First-principles data

monoclinic Sb5 Sc6 Te1 [No. 12] by r2SCAN+rVV10 => bulk modulus B 72 GPa